First-principles data

With r²SCAN with HSE06's opening, we obtain for an a-SiO2/largely crystalline HfO2 stack with a dipole layer of 75% Zr/25% Mg oxide (remark: a learned potential made the glass) a calculated slab Eg of 5.007 eV.
With r²SCAN with HSE06's opening, we obtain for an a-SiO2/largely crystalline HfO2 stack with a dipole layer of 75% Nb/25% La oxide (remark: a learned potential made the glass) a calculated slab Eg of 4.248 eV.
With r²SCAN with HSE06's opening, we obtain for an a-SiO2/largely crystalline HfO2 stack with a dipole layer of 75% Ba/25% B oxide (remark: a learned potential made the glass) a calculated slab Eg of 4.671 eV.
Calculations on an a-SiO2/largely crystalline HfO2 stack with a dipole layer of 75% Zr/25% Gd oxide with r²SCAN with HSE06's opening (remark: a learned potential made the glass; 4f levels left out) yield a calculated slab Eg of 5.015 eV.